DFT results

TaGaCa$_2$O$_6$ (C2/m, monoclinic) by r2SCAN shifted to the HSE06 gap => index of refraction for b-polarized light (589 nm) 2.01, index of refraction at 589 nm approximately perpendicular to the bc-plane 2.03, 589 nm refractive index for polarization 6° off the c-axis 2.04
V$_2$Ti (I4/mmm, tetragonal) by r²SCAN => shear modulus G 52 GPa, modulus of elasticity in tension 136 GPa